DFT results

compound, symmetry, method, result
GeTeS4, P-1, r2SCAN+rVV10, conventional cell volume 328.0 Å³; number of atoms in the cell 12
cubic germanium telluride, Fm-3m, DFT (r2SCAN), volume of the unit cell (8 atoms) 212.7 Å³
Mo3O3Cl11, Cm, r2SCAN+U+rVV10, unit cell volume (Z = 2) 836.7 Å³
NbN (niobium nitride), P-62m, DFT (PBEsol), conventional cell volume (Z = 3) 67.38 Å³
vacancy-ordered double perovskite cesium hexachlorotungstate(IV), -, DFT-LDA, unit cell volume (Z = 4) 932.0 Å³
BeNb3C, Cmcm, DFT (r2SCAN), cell volume 275.6 Å³; number of formula units Z 4
W3PN2, P-62c, DFT (r2SCAN), volume of the conventional unit cell (12 atoms) 141.5 Å³
VLi2F5, C2/c, r2SCAN+U, unit cell volume 333.4 Å³; number of atoms in the cell 32; volume per atom 10.42 Å³
YTe2, P4/nmm, DFT (r2SCAN), unit cell volume (6 atoms) 176.2 Å³
GeSn3, I-42d, MACE-MPA-0 (machine-learned potential), volume of the conventional unit cell 513.5 Å³; number of formula units Z 4; volume per atom 32.09 Å³
Ga3Cs3SbAs2H3, R3, PET-MAD-S 1.6 (machine-learned potential), "cell volume V (hexagonal axes, Z = 3) 919.1 Å³; volume per atom 25.53 Å³"
ScNaRbCsF6, P4/nmm, PET-MAD-S 1.6 (machine-learned potential), unit cell volume 327.7 Å³; number of atoms in the cell 20
LiCaNb2O6, R3, DFT (PBEsol), "volume of the conventional unit cell (hexagonal axes, 30 atoms) 350.7 Å³"
Tb2OCl3, C2/m, r2SCAN+rVV10, conventional cell volume (Z = 4) 522.0 Å³
wurtzite beryllium sulfide, -, HSE06+D3, volume of the unit cell 55.32 Å³; number of atoms in the cell 4
CdY4As4S, R3m, DFT (PBE), unit cell volume (hexagonal axes) 978.3 Å³; number of atoms in the cell 30
B1 magnesium sulfide, -, PBE+D3(BJ), conventional cell volume 136.9 Å³; number of formula units Z 4
SnKO2, P-1, r2SCAN+rVV10, unit-cell volume 271.4 Å³; number of formula units Z 4
SnLiP, R-3m, vdW-DF-cx, "volume of the unit cell (hexagonal axes, 18 atoms) 368.5 Å³; volume per atom 20.47 Å³"
Al6Fe5, Immm, DFT (PBEsol), unit cell volume (22 atoms) 275.9 Å³
cubic perovskite potassium magnesium hydride, -, SevenNet-l3i5 (machine-learned potential), unit-cell volume (5 atoms) 65.17 Å³
U2HgO7, R-3m, r2SCAN+rVV10, "unit cell volume (hexagonal axes, 30 atoms) 384.9 Å³"
MnCuNaSe2, P3m1, hybrid DFT (HSE06), volume of the unit cell 107.6 Å³; number of atoms in the cell 5
GaMoRu2, Fm-3m, DFT (r2SCAN), volume of the unit cell (Z = 4) 226.4 Å³
Cd2BeO3, Imm2, optB86b-vdW, cell volume (Z = 2) 150.7 Å³
PbPtAl2Sr, Fmm2, r2SCAN+SOC, unit cell volume (20 atoms) 456.2 Å³; volume per atom 22.81 Å³
Ba2Th3Pd5P5, P3m1, DFT (r2SCAN), conventional cell volume (Z = 1) 328.8 Å³
C7H6AgNO2, Pna21, r2SCAN+rVV10, unit-cell volume (68 atoms) 670.5 Å³
NiBi6Sr5O12Cl6, Amm2, r2SCAN+rVV10, volume of the conventional unit cell (60 atoms) 1149 Å³
Li2MgSe2, R3m, r2SCAN+rVV10, "cell volume (hexagonal axes, Z = 9) 881.5 Å³"
SnAgGeSe4, C2, MACE-MPA-0 (machine-learned potential), cell volume V 407.1 Å³; number of formula units Z 2
Zn5Li7Ge3, Fmm2, DFT (r2SCAN), unit cell volume 886.8 Å³; number of atoms in the cell 60